compound, symmetry, method, unit cell volume [Å³], number of atoms in the cell
Cu2MgSiSe2Te2, C2, PET-OMat-S (machine-learned potential), 404.5, 16